| crystal | symmetry | method | cell volume V (hexagonal axes) [Å³] | number of formula units Z |
|---|---|---|---|---|
| V3Co3Ga2 | R3m | r2SCAN | 294.5 | 3 |